Calculated properties

## rhombohedral Ti4CrC2N3 (R3m)
r2SCAN-L results
remark: another spin order may be lower
magnetic moment: 2.05 μB/formula unit

## MgMn3Fe3SiP3 (P-6m2)
PBE results
total magnetic moment: 8.72 μB per formula unit

## MnFeSe2F2 (Pm)
rev-vdW-DF2 results
remark: another spin order may be lower
net moment: 6.61 μB/formula unit

## tetragonal Cu3AgZn4 (I4/mmm)
r2SCAN results
net moment per formula unit: 0.00 μB